crystal  space group  functional  result
Mg2Si2AsP3  C2  r2SCAN  phonon entropy at 50 K 12.8 J/(mol K); phonon entropy at 100 K 48.8 J/(mol K); phonon entropy at 200 K 124.8 J/(mol K); phonon entropy at 298 K 186.4 J/(mol K); phonon entropy at 600 K 313.6 J/(mol K); phonon entropy at 1000 K 412.8 J/(mol K)
ZnSiN2  I-42d  r2SCAN  C_V at 50 K 5.6 J/(mol K); C_V at 100 K 20.4 J/(mol K); C_V at 200 K 44.8 J/(mol K); C_V at 298 K 62.4 J/(mol K); C_V at 600 K 86.4 J/(mol K); C_V at 1000 K 94.4 J/(mol K)
orthorhombic Ru₅NiSc₆  Immm, orthorhombic  r2SCAN  ΔE_hull 0.0 meV per atom; cohesive energy 5.61 eV per atom; density of states at the Fermi level 0.54 per eV per atom; γ_band 15.4 mJ/(mol K²); volumetric mass density 7.14 g cm⁻³
tetragonal Sn₃La₆O₂  I4/mmm, tetragonal  r2SCAN  ΔE_hull 28 meV per atom; cohesive energy 5.25 eV per atom; density of states at the Fermi level 0.49 per eV per atom; γ_band 12.6 mJ/(mol K²); volumetric mass density 6.30 g cm⁻³; formation energy with SOC -1.705 eV per atom
monoclinic Bi₆Y₅Sr  C2/m, monoclinic  r2SCAN+rVV10  ΔE_hull 25 meV per atom; cohesive energy 4.34 eV per atom; density of states at the Fermi level 0.21 per eV per atom; γ_band 6.0 mJ/(mol K²); volumetric mass density 7.67 g cm⁻³; formation energy with SOC -1.096 eV per atom
orthorhombic PdRhLaCa  Amm2, orthorhombic  r2SCAN  ΔE_hull 36 meV per atom; cohesive energy 4.59 eV per atom; density of states at the Fermi level 0.17 per eV per atom; γ_band 1.64 mJ/(mol K²); volumetric mass density 6.88 g cm⁻³
monoclinic In₂La₄S  C2/m, monoclinic  r2SCAN  ΔE_hull 55 meV per atom; cohesive energy 4.40 eV per atom; density of states at the Fermi level 0.80 per eV per atom; γ_band 13.23 mJ/(mol K²); volumetric mass density 5.99 g cm⁻³
Sc4AgAl  C2/m  r2SCAN  ΔE_hull 52 meV per atom; cohesive energy 4.00 eV per atom; density of states at the Fermi level 0.63 per eV per atom; γ_band 8.94 mJ/(mol K²); volumetric mass density 4.05 g cm⁻³
orthorhombic NpScS₃  Cmcm, orthorhombic  r2SCAN  ΔE_hull 0.0 meV per atom; cohesive energy 5.65 eV per atom; density of states at the Fermi level 0.05 per eV per atom; γ_band 0.55 mJ/(mol K²); volumetric mass density 5.87 g cm⁻³; formation energy with SOC -2.117 eV per atom
La2LuGa4AlO12  I41/acd  a learned potential, harmonic, at constant volume, on a structure that the potential relaxed and DFT didn't  lattice specific heat C_v at 298 K (harmonic phonons, ML potential) 376 J/(mol K)
double perovskite Ti₂MnCaO₆  P4₂mc, tetragonal  r2SCAN+U  C_V at 50 K 21 J/(mol K); C_V at 100 K 73 J/(mol K); C_V at 200 K 153 J/(mol K); C_V at 298 K 194 J/(mol K); C_V at 600 K 232 J/(mol K); C_V at 1000 K 243 J/(mol K)
rhombohedral Ni₁₂TbB₆  R3̄m, rhombohedral  r2SCAN  ΔE_hull 0.0 meV per atom; density of states at the Fermi level 0.47 per eV per atom; γ_band 21.1 mJ/(mol K²); volumetric mass density 8.23 g cm⁻³